compound & space group & case & method & remark & result & lab value \\
\hline
Mn5Al & Cmmm, no. 65 & - & DFT-r2SCAN & - & formation energy -0.1 eV per atom & - \\
Mg16TiAl12 & I-43m, no. 217 & - & DFT-r2SCAN & - & formation energy 0.0 eV per atom & - \\
Ca2PbSnTe4 & P4/mmm & - & r2SCAN+rVV10 & - & mean Bader charge (Ca) 1.48 e; mean Bader charge (Pb) 0.75 e; mean Bader charge (Sn) 0.72 e; mean Bader charge (Te) -1.11 e & - \\
W3MoC4 & Pmm2 & - & LAK & - & density of states within about 0.2 eV of the Fermi level 0.144 states/eV per atom & - \\
CaMg2In8 & C2/m, no. 12 & - & DFT-r2SCAN & - & permittivity at 633 nm (ε1) -34; permittivity at 633 nm (ε2) 21 & - \\
TiTa4Nb4 & I4/mmm, no. 139 & - & DFT-r2SCAN & - & shear modulus 43.4 GPa; Young's modulus 120 GPa; Poisson ratio 0.39; density 11.8 g/cm³; hydrostatic bulk modulus 176 GPa; universal anisotropy index 0.07 & - \\
SrNi2Ge & P63/mmc, no. 194 & - & r2SCAN, with independent particles & - & film's extinction coefficient k at 193 nm 1.47; film's refractive index n at 193 nm 1.68 & - \\
calciotantite (CaTa4O11) & - & - & DFT-r2SCAN & - & formation energy -3.2 eV per atom & - \\
Ca2Ta2VO8 & C2/c & - & r2SCAN+U & - & elastic constant (C46) -6.6 GPa & - \\
gamma-copper(I) bromide & F-43m, no. 216 & - & BEEF-vdW & - & lattice constant a 5.810 Å & a = 5.691 Å (sphalerite, 298 K) \\
amorphous Si36.36N18.18O45.45 & - & niobium replacing silicon, mean over sites, Fermi level at the valence band's top, against bcc Nb and Si & DFT-r2SCAN & the same calculation in HSE06 failed its lab check in oxides; a learned potential made the glass & formation energy (charge +1) -0.17 eV; formation energy (charge 0) 1.51 eV; formation energy (charge -1) 4.91 eV & - \\
SrPbZrVO6 & F-43m, no. 216 & - & DFT-r2SCAN & - & density of states within about 0.2 eV of the Fermi level 0.342 states/eV per atom; spin polarisation near the Fermi level 100 %; largest spin moment on one atom 0.978 μB & - \\
OsBiSe & P21/c, no. 14 & - & optPBE-vdW & - & computed smallest direct gap 0.773 eV & - \\
YTiGe & P4/nmm, no. 129 & - & DFT-r2SCAN & - & formation energy -0.8 eV per atom & - \\
Sc3Zr3IrTe2 & P-62m, no. 189 & - & DFT-r2SCAN & - & volume 21 Å³ per atom & - \\
ZnIn3Sn & P21/c, no. 14 & - & DFT-r2SCAN & - & volume 25 Å³ per atom & - \\
C14H10CdN6S2 & P-1, no. 2 & - & r2SCAN+rVV10 & - & bulk over shear modulus 1.79; longitudinal sound speed 3.75 km/s; transverse sound speed 2.12 km/s; mean sound speed 2.36 km/s; Debye temperature 312 K; minimum lattice thermal conductivity 0.88 W/(m K) & - \\
normal spinel magnesium orthostannate & - & - & DFT-r2SCAN & - & highest phonon frequency 742 cm-1; highest longitudinal phonon frequency at gamma 741 cm-1; mean phonon frequency 388 cm-1; Debye temperature of the mean phonon frequency 744 K; widest phonon gap 99 cm-1; zero point energy 72.1 meV/atom & - \\
CaY4Zn5 & P4/mmm, no. 123 & - & DFT-r2SCAN & - & permittivity at 633 nm (ε1) 0.96; permittivity at 633 nm (ε2) 16 & - \\
Mg2CdZnTe4 & Cm, no. 8 & neutral cadmium on the zinc site, 32-atom cell, from the pure elements & DFT-r2SCAN & - & formation energy 0.0 eV & - \\
Al4(P2S6)3 & C2, no. 5 & - & r2SCAN+rVV10 & without LO-TO splitting & highest zone-center phonon frequency 638 cm⁻¹ & - \\
B33 HfNi & Cmcm & - & DFT-r2SCAN & - & highest mode slope 2.7 cm-1/GPa; highest mode Gruneisen parameter 1.93; least Gruneisen parameter of modes from 50 cm-1 1.5; bulk modulus 161 GPa & - \\
LaTiAg6 & Pmm2, no. 25 & - & DFT-r2SCAN & - & net magnetic moment 0.0 μB per atom & - \\
lead(II) oxide & Pnma, no. 62 & at 300 K & r2SCAN+rVV10 & - & frequency below which heat is carried in 100 nm grains (50%) 53 cm-1; frequency below which heat is carried in 100 nm grains (90%) 232 cm-1 & - \\